Computed values

1. Eu3BiO7 (space group P-1, no. 2): DFT (r2SCAN) energy above hull 0.0 meV/atom, cohesive energy 5.14 eV/atom, density 8.08 g/cm³, formation energy with spin-orbit coupling -2.505 eV/atom
2. GaCr3S5 (space group P1, no. 1): DFT (r2SCAN) energy above hull 80 meV/atom, cohesive energy 4.01 eV/atom, density 3.74 g/cm³
3. C16H20Gd2O20S2 (space group P-1, no. 2): r2SCAN+rVV10 energy above hull 116 meV/atom, cohesive energy 5.05 eV/atom, density 2.56 g/cm³
4. Ga3AsTe2Se (space group Cm): r2SCAN+rVV10 energy above hull 17 meV/atom, cohesive energy 3.30 eV/atom, density 5.41 g/cm³, formation energy with spin-orbit coupling -0.455 eV/atom
5. GeV2O4F2 (space group Pnma, no. 62): r2SCAN+U energy above hull 0.0 meV/atom, density 4.44 g/cm³
6. Cs2CeI4Cl2 (space group C2/m, no. 12): r2SCAN+rVV10 energy above hull 37 meV/atom, cohesive energy 3.44 eV/atom, density 4.40 g/cm³, formation energy with spin-orbit coupling -1.847 eV/atom
7. K3Pu2TiS6 (space group C2/m, no. 12): DFT (r2SCAN) energy above hull 39 meV/atom, cohesive energy 4.45 eV/atom, density 4.62 g/cm³, formation energy with spin-orbit coupling -1.819 eV/atom
8. Ba2PaN3 (space group C2/m, no. 12): DFT (r2SCAN) energy above hull 0.0 meV/atom, cohesive energy 5.43 eV/atom, density 7.79 g/cm³, formation energy with spin-orbit coupling -1.313 eV/atom
9. K6AlP3 (space group P2_1/m, no. 11): r2SCAN+rVV10 energy above hull 0.0 meV/atom, cohesive energy 2.54 eV/atom, density 2.06 g/cm³
10. ScGaAl2O6 (space group C2/c, no. 15): DFT (r2SCAN) energy above hull 64 meV/atom, cohesive energy 6.19 eV/atom, density 4.14 g/cm³
11. K3Bi2V3O12 (space group C2/c, no. 15): DFT (r2SCAN) energy above hull 0.0 meV/atom, cohesive energy 5.05 eV/atom, density 4.62 g/cm³, formation energy with spin-orbit coupling -2.234 eV/atom
12. Sr2Ca3P4 (space group P2_1/c, no. 14): DFT (r2SCAN) energy above hull 0.0 meV/atom, cohesive energy 3.92 eV/atom, density 3.10 g/cm³
13. BaLaCuTe2Se (space group Cmcm): r2SCAN+rVV10 energy above hull 7 meV/atom, cohesive energy 4.69 eV/atom, density 6.08 g/cm³, formation energy with spin-orbit coupling -1.639 eV/atom
14. Os2O3F7 (space group P21/c): r2SCAN+rVV10 energy above hull 7 meV/atom, cohesive energy 4.33 eV/atom, density 6.00 g/cm³, formation energy with spin-orbit coupling -1.669 eV/atom
15. Ag3VCl7 (space group Cm, no. 8): r2SCAN+U+rVV10 energy above hull 79 meV/atom, density 3.85 g/cm³
16. RaPtO3 (space group P6_3mc, no. 186): DFT (r2SCAN) energy above hull 0.0 meV/atom, cohesive energy 4.80 eV/atom, density 9.50 g/cm³, formation energy with spin-orbit coupling -1.685 eV/atom
17. Rb2CaH2F2 (space group I4/mmm, no. 139): DFT (r2SCAN) energy above hull 34 meV/atom, cohesive energy 3.36 eV/atom, density 3.03 g/cm³
18. PdSiF6 (space group R-3, no. 148): DFT (r2SCAN) energy above hull 0.0 meV/atom, cohesive energy 4.41 eV/atom, density 4.43 g/cm³
19. La2FeGaO6 (space group P2_1/c, no. 14): r2SCAN+U energy above hull 11 meV/atom, density 6.88 g/cm³
20. zirconium pyroarsenate (ZrAs2O7) (space group Pnnm, no. 58): DFT (r2SCAN) energy above hull 42 meV/atom, cohesive energy 5.14 eV/atom, density 3.28 g/cm³
21. FrK4H5 (space group C2/m, no. 12): r2SCAN+rVV10 energy above hull 20 meV/atom, density 2.62 g/cm³, formation energy with spin-orbit coupling -0.274 eV/atom
22. Sb2O2S (space group P21/m): r2SCAN+rVV10 energy above hull 117 meV/atom, cohesive energy 3.83 eV/atom, density 4.82 g/cm³, formation energy with spin-orbit coupling -0.945 eV/atom
23. C18H18N2S2 (space group Cc, no. 9): r2SCAN+rVV10 energy above hull 157 meV/atom, cohesive energy 4.94 eV/atom, density 1.38 g/cm³
24. La2NiGaO6 (space group C2/m, no. 12): r2SCAN+U energy above hull 27 meV/atom, density 7.15 g/cm³
25. V2Te2O7F2 (space group P-1, no. 2): r2SCAN+U+rVV10 energy above hull 14 meV/atom, density 5.09 g/cm³, formation energy with spin-orbit coupling -1.980 eV/atom
26. Sr2CuRh3O8 (space group Cm, no. 8): r2SCAN+U energy above hull 83 meV/atom, density 5.90 g/cm³
27. Rb2CeYSe4 (space group P2/m, no. 10): r2SCAN+rVV10 energy above hull 6 meV/atom, cohesive energy 4.67 eV/atom, density 4.71 g/cm³
28. Na2Pb3PuS6 (space group C2/m, no. 12): r2SCAN+rVV10 energy above hull 10 meV/atom, cohesive energy 3.98 eV/atom, density 6.27 g/cm³, formation energy with spin-orbit coupling -1.111 eV/atom
29. C14H12F12I2N2 (space group P-1): r2SCAN+rVV10 energy above hull 325 meV/atom, cohesive energy 4.44 eV/atom, density 2.39 g/cm³, formation energy with spin-orbit coupling -0.655 eV/atom
30. CsRb(SH)2 (space group Pm): r2SCAN+rVV10 energy above hull 33 meV/atom, cohesive energy 2.99 eV/atom, density 2.82 g/cm³
31. CuP2O6 (space group C2/c): DFT (r2SCAN) energy above hull 0.0 meV/atom, cohesive energy 5.05 eV/atom, density 3.42 g/cm³
32. C5H10F2N2 (space group C2/c, no. 15): r2SCAN+rVV10 energy above hull 262 meV/atom, cohesive energy 4.24 eV/atom, density 1.48 g/cm³